First-principles data

crystal; space group; functional; result
Mn2FeCoNi2; P3m1; PET-OMat-S (machine-learned potential); "unit cell volume 70.31 Å³; number of formula units Z 1"
HfZnGa2; P42/mmc; r2SCAN; "unit cell volume 129.2 Å³; number of formula units Z 2"
CaZn3O4; Amm2; WC; "conventional cell volume (Z = 2) 215.0 Å³; volume per atom 13.44 Å³"
Cd3ZnTe4; I-42m; r²SCAN+rVV10; "conventional cell volume 529.3 Å³; number of atoms in the cell 16"
RbPrZnS3; Cmcm; r²SCAN+rVV10; "unit-cell volume 649.2 Å³; number of formula units Z 4"
Sr2TaVO6; C2; r²SCAN+U; "volume of the unit cell 501.6 Å³; number of atoms in the cell 40"
Mn3B7O13F boracite; -; r²SCAN+U; unit-cell volume (hexagonal axes, 144 atoms) 1380 Å³
PtW7F48; Pm; r²SCAN+rVV10; "volume of the conventional unit cell 756.0 Å³; number of formula units Z 1"
Ti2Nb8Mo; C2/m; r2SCAN; "cell volume V 386.8 Å³; number of formula units Z 2; volume per atom 17.58 Å³"
BaCoS2; P21/m; r2SCAN; unit cell volume (Z = 2) 185.2 Å³
Hf5Co; P4/mmm; HSE06; unit cell volume (Z = 1) 121.3 Å³
Ti3VCN3; R3m; r2SCAN; "volume of the unit cell (hexagonal axes) 225.0 Å³; number of atoms in the cell 24"
Pb3ZrHfTiO9; Pm; PBEsol; "unit cell volume (15 atoms) 204.5 Å³; volume per atom 13.63 Å³"
Ba3Ir3In; Cmcm; r2SCAN; "unit cell volume 779.8 Å³; number of atoms in the cell 28"
MgIn2N2; R-3m; r2SCAN; volume of the unit cell (hexagonal axes, Z = 3) 217.8 Å³
MoP; Pnma; r2SCAN; volume of the unit cell (8 atoms) 116.3 Å³
LuTaO4; I-4m2; MACE-MPA-0 (machine-learned potential); "unit cell volume 173.4 Å³; number of formula units Z 2"
CaF2-type NiSi2; -; MACE-MPA-0 (machine-learned potential); unit cell volume (Z = 4) 161.6 Å³
SrHF; F-43m; PBE+D3(BJ); "unit cell volume (Z = 4) 197.5 Å³; volume per atom 16.46 Å³"
Pt2AuCu2; C2/m; rev-vdW-DF2; "volume of the conventional unit cell (10 atoms) 146.5 Å³; volume per atom 14.65 Å³"
orthorhombic Ni2Ge; -; r2SCAN; unit cell volume (Z = 4) 138.8 Å³
Tl3VS4; I-43m; r2SCAN; "volume of the unit cell 437.4 Å³; number of atoms in the cell 16"
TaTe3; P21/m; r²SCAN+rVV10; "unit cell volume (Z = 2) 226.2 Å³; volume per atom 28.27 Å³"
MgBe3Se4; P-43m; PET-OMAD-S (machine-learned potential); "volume of the conventional unit cell 152.5 Å³; number of formula units Z 1"